Computed values

When As1 Te3 Ti3 (P6$_3$/m) is calculated with r2SCAN+rVV10 (remark: metallic, and in good metals electrons carry most of the heat), the ratio of bulk to shear moduli (K/G) is 1.45, the longitudinal acoustic velocity is 4.19 km/s, the S-wave velocity V$_S$ is 2.51 km/s, the average sound speed v$_{avg}$ is 2.78 km/s, the Debye temperature is 283 K and the lower limit of lattice thermal conductivity is 0.60 W/m-K.
When Br3 Cl2 I1 In2 Mg2 (Fmmm) is calculated with MS2, the computed bandgap is 2.63 eV.